DFT results

| Compound | Functional | Metal–substrate distance [Å] |
|---|---|---|
| Pb(111) coating on Sc2Si2O7(110) | r²SCAN+rVV10 | 2.83 |